## ZnHgSe<sub>2</sub> (Pmn2<sub>1</sub>)
r2SCAN+rVV10 shifted to the HSE06 gap results
RI (long-wavelength limit): 2.81
clamped-ion dielectric permittivity ε(∞): 7.90
refractive index at 589 nm: 2.92
optical birefringence (λ → ∞): 0.099
Δn(589 nm): 0.165
direct-transition absorption onset at α = 1 × 10⁴ cm⁻¹: 0.94 eV

## Nb<sub>5</sub>Ba<sub>2</sub>O<sub>9</sub> (P4/mmm), (101) surface, top layer a half-occupied layer of NbO, then BaNbO
r²SCAN results
work function: 2.47 eV